Calculated properties

HSE06 run on NiTiTaO6 (P42nm) finished: highest Ni on-site moment magnitude within atom-centered spheres = 0.93 Bohr magnetons
HSE06 run on Mg14ZnNiO16 (Pmmm) finished: highest Ni on-site moment magnitude within atom-centered spheres = 1.69 Bohr magnetons
HSE06 run on F6 Lu1 V1 (C2/m, #12) finished: highest V on-site moment magnitude within atom-centered spheres = 1.55 Bohr magnetons
HSE06 run on Fe4 O9 Ti2 (Cc, #9) finished: highest Fe on-site moment magnitude within atom-centered spheres = 3.96 Bohr magnetons, highest O on-site moment magnitude within atom-centered spheres = 0.14 Bohr magnetons
HSE06 run on Ag1 Np3 O12 Tl4 (Im-3m, #229) finished: highest Np on-site moment magnitude within atom-centered spheres = 0.89 Bohr magnetons
HSE06 run on Cu1 O6 Ra1 Si2 (I4/mmm, #139) finished: highest Cu on-site moment magnitude within atom-centered spheres = 0.74 Bohr magnetons
HSE06 run on Fe1 Mo2 Na1 O8 (C2/c, #15) finished: highest Fe on-site moment magnitude within atom-centered spheres = 4.06 Bohr magnetons
HSE06 run on Cd1 F4 Ni1 (Cmmm, #65) finished: highest Ni on-site moment magnitude within atom-centered spheres = 1.76 Bohr magnetons
HSE06 run on Am1 Hf1 O6 Sr1 Ti1 (F-43m, #216) finished: highest Am on-site moment magnitude within atom-centered spheres = 6.52 Bohr magnetons
HSE06 run on Mn3 O8 P2 (P21/c, #14) finished: highest Mn on-site moment magnitude within atom-centered spheres = 4.26 Bohr magnetons
HSE06 run on CoBr2·4H2O (P21/c, #14) finished: highest Co on-site moment magnitude within atom-centered spheres = 2.62 Bohr magnetons
HSE06 run on CaFeSn(PO4)3 (R3c) finished: highest Fe on-site moment magnitude within atom-centered spheres = 4.08 Bohr magnetons